Task: estimate the r²SCAN result for monoclinic Hf2Ta2C3 (space group C2/m, no. 12).
Answer: energy above hull 39 meV/atom, cohesive energy 8.24 eV/atom, states at Fermi level 0.28 per eV per atom, unenhanced Sommerfeld coefficient 4.69 mJ/(mol K²), density 13.48 g/cm³ and formation energy with spin-orbit coupling -0.884 eV/atom

Q: What does r²SCAN give for Sr3Au2In9 (space group Immm)?
A: The energy above hull is 50 meV/atom, the cohesive energy is 2.91 eV/atom, the states at Fermi level is 0.32 per eV per atom, the unenhanced Sommerfeld coefficient is 10.4 mJ/(mol K²), the density is 7.62 g/cm³ and the formation energy with spin-orbit coupling is -0.498 eV/atom.

Task: estimate the PBEsol+DMFT result for a sheet of MoReSe4 (space group Pmmn) (1 layer).
Answer: electronic heat capacity coefficient γ 7.422 mJ/(mol K²)

Task: estimate the r²SCAN result for Eu2HoTaO6 (space group P21/c).
Answer: isochoric heat capacity (50 K) 51 J/(mol K), isochoric heat capacity (100 K) 108 J/(mol K), isochoric heat capacity (200 K) 175 J/(mol K), isochoric heat capacity (298 K) 206 J/(mol K), isochoric heat capacity (600 K) 236 J/(mol K) and isochoric heat capacity (1000 K) 245 J/(mol K)

Q: What does r²SCAN give for trigonal AgWSbO6 (space group P-31c, no. 163)?
A: The vibrational entropy (50 K) is 32.4 J/(mol K), the vibrational entropy (100 K) is 73.8 J/(mol K), the vibrational entropy (200 K) is 146.7 J/(mol K), the vibrational entropy (298 K) is 207.9 J/(mol K), the vibrational entropy (600 K) is 341.1 J/(mol K) and the vibrational entropy (1000 K) is 450.0 J/(mol K).

Q: What does r²SCAN give for Ta2RuPt (space group I4/mmm)?
A: The energy above hull is 41 meV/atom, the cohesive energy is 7.49 eV/atom, the states at Fermi level is 0.61 per eV per atom, the unenhanced Sommerfeld coefficient is 5.80 mJ/(mol K²), the density is 17.16 g/cm³ and the formation energy with spin-orbit coupling is -0.520 eV/atom.

Task: estimate the PBEsol+DMFT result for tetragonal PtNiRu2 (space group P4mm, no. 99).
Answer: electronic heat capacity coefficient γ 15.104 mJ/(mol K²)

Q: What does r²SCAN+rVV10 give for tetragonal CuGa2Te4 (space group P-42m, no. 111)?
A: The energy above hull is 42 meV/atom, the cohesive energy is 3.17 eV/atom, the states at Fermi level is 0.50 per eV per atom, the unenhanced Sommerfeld coefficient is 8.26 mJ/(mol K²), the density is 5.86 g/cm³ and the formation energy with spin-orbit coupling is -0.281 eV/atom.

Q: What does r²SCAN give for rhombohedral Sc3Hf5N8 (space group R-3m, no. 166)?
A: The vibrational entropy (50 K) is 16 J/(mol K), the vibrational entropy (100 K) is 70 J/(mol K), the vibrational entropy (200 K) is 197 J/(mol K), the vibrational entropy (298 K) is 307 J/(mol K), the vibrational entropy (600 K) is 549 J/(mol K) and the vibrational entropy (1000 K) is 744 J/(mol K).

Q: What does r²SCAN+rVV10 give for amorphous Si0.61Y0.39O0.604N0.801 (remark: a learned potential made the glass)?
A: The vibrational entropy at 300 K is 1.83 k_B per atom and the zero-point energy is 91.0 meV/atom.

Task: estimate the PBEsol+DMFT result for MoIr5 (space group Cmmm) (at 12 GPa).
Answer: electronic heat capacity coefficient γ 10.572 mJ/(mol K²)

Task: estimate the PBEsol+DMFT result for orthorhombic NbMoPtAl5 (space group Pmm2, no. 25).
Answer: electronic heat capacity coefficient γ 7.608 mJ/(mol K²)